Within r²SCAN, Sm2Pd2Cd in P4/mbm (remark: 4f levels left out) is found to have a mean binding energy of hydrogen in the interstices of 0.32 eV atom⁻¹, a volume increase of the H-filled structure relative to the unfilled host of 5.1 %, an inserted H per f.u. of 2, an energy above the convex hull of competing phases when fully loaded with hydrogen of 88 meV/atom and a mean hydrogen binding energy in the H-filled host of 0.32 eV.
CsNaAc2O4 in P3m1 was studied in r²SCAN (remark: without LO-TO splitting), where its highest phonon wavenumber at q = 0 (without LO–TO splitting) equals 410 cm⁻¹.